First-principles data

crystal	symmetry	method	remark	result
CoAlO₃ (100)	Pna2₁	r2SCAN	with the NH3 split	energy change upon NH₃ adsorption on a metal or metalloid ion -2.71 eV
AgCuAl₂Te₄	I4̄	r2SCAN + SOC	-	thermoelectric power of the undoped crystal at 900 K -432 μV K⁻¹
UGe₃	Pm3̄m	MACE-MPA-0 (machine-learned potential)	-	VRH shear modulus G 45.59 GPa; Hill Young's modulus EH 121.3 GPa; second-order elastic constant C11 166.1 GPa; second-order elastic constant C12 95.96 GPa; second-order elastic constant C44 54.33 GPa; VRH Poisson's ratio 0.331
Hf6C	P-31m	r2SCAN	-	bulk modulus 124 GPa